First-principles data

With r2SCAN+U, we obtain for a (010) slab of TlBa<sub>2</sub>FeO<sub>5</sub> (Cmc2<sub>1</sub>, no. 36) an E<sub>vac</sub> − E<sub>VBM</sub> of 4.32 eV.
With r2SCAN meta-GGA, we obtain for NbGa2 (I41/amd) an EFG tensor eigenvalue V<sub>zz</sub> for Nb of 1.35 ×10²¹ V/m², a η<sub>Q</sub>(Nb) of 0.86, an absolute value of eQV_zz/h at the niobium nucleus of 10.4 MHz and a highest zero-field quadrupole resonance frequency of the Nb nuclei of 1.63 MHz.
With r2SCAN meta-GGA, we obtain for MgBeSe2 (I-42d) an ε<sub>inf</sub> of 4.94, an ionic dielectric constant of 2.65, a n of 2.22, a birefringence δ of 0.007, a sub-gap reflectivity R of 0.144 and an electronic contribution to the polarizability of 11.6 Å³ per formula unit.
Calculations on Sc<sub>5</sub>SiTe<sub>5</sub> (C2/m, no. 12) with r2SCAN+rVV10 yield a formation energy of -1.31 eV/atom.
With r2SCAN+rVV10, we obtain for ZnBeTe<sub>2</sub> (Cm, no. 8) a Zn-projected mean phonon frequency of 150 cm⁻¹, a Be-projected mean phonon frequency of 410 cm⁻¹ and a Te-projected mean phonon frequency of 118 cm⁻¹.
With rev-vdW-DF2, we obtain for AuGaSSe (P3m1, no. 156) (lattice fixed to that of InGaSSe) an elastic stiffness constant C<sub>44</sub> of 2.20 GPa.
With r2SCAN+U+rVV10 shifted to the HSE06 gap, we obtain for KAgFeCl<sub>5</sub> (C2/c, no. 15) a n<sub>∞</sub> of 1.90, an ε<sub>inf</sub> of 3.60, a refractive index at a wavelength of 589 nm of 1.90, a long-wavelength birefringence of 0.065, an optical anisotropy Δn (589 nm) of 0.440 and an optical absorption edge at 1 μm⁻¹ (direct transitions only) of 1.82 eV.
With r2SCAN meta-GGA, we obtain for CrMn<sub>2</sub>InN (P4/mmm, no. 123) a per-atom electron population of the occupied In(5p) states of 2.7, an In 5p-band center vs. E<sub>F</sub> (occupied states) of -3.31 eV, a per-atom electron population of the occupied N(2p) states of 4.3 and a N 2p-band center vs. E<sub>F</sub> (occupied states) of -5.92 eV.
With r2SCAN meta-GGA, we obtain for MnFeB<sub>3</sub> (Cmcm, no. 63) a formation energy of -0.29 eV/atom.
Calculations on a (001) slab of Sr<sub>4</sub>Hf<sub>3</sub>O<sub>10</sub> (I4/mmm, no. 139) (terminated by O over Sr, from the bulk band edges) with HSE06 hybrid DFT yield a CBM depth below vacuum of 0.12 eV.
Calculations on BaCaLa<sub>2</sub>Se<sub>4</sub> (P2/m, no. 10) with r2SCAN+rVV10 yield an elastic constant C<sub>44</sub> of 48.7 GPa, an elastic constant C<sub>55</sub> of 49.2 GPa, an elastic constant C<sub>66</sub> of 35.5 GPa, an elastic constant C<sub>15</sub> of -21.1 GPa, an elastic constant C<sub>25</sub> of 21.4 GPa and an elastic constant C<sub>35</sub> of 0.9 GPa.
With r2SCAN meta-GGA, we obtain for KSnAs (P63mc) (+1% biaxial strain in the (10-10) plane) a hole effective mass m<sub>h</sub>* harmonically averaged over directions of 0.373 m_e, a strain energy E<sub>s</sub> of 1.065 meV per atom and a half-trace of the in-plane stress tensor (compression negative) of 0.560 GPa.